Simulation summary

- PbAg$_2$SiSTe$_3$ (space group Cm): HSE (remark: without LO-TO splitting) highest zone-center phonon frequency 491 cm⁻¹
- Sn$_4$HgSeTe$_4$ (space group I4mm): PET-OMAD-S (machine-learned potential) (remark: without LO-TO splitting) highest zone-center phonon frequency 126 cm⁻¹
- B2 FeAl: r²SCAN (remark: without LO-TO splitting) highest zone-center phonon frequency 365 cm⁻¹
- NaFe(SO$_4$)$_2$ (space group C2/m): r2SCAN+U (remark: without LO-TO splitting) highest zone-center phonon frequency 1302 cm⁻¹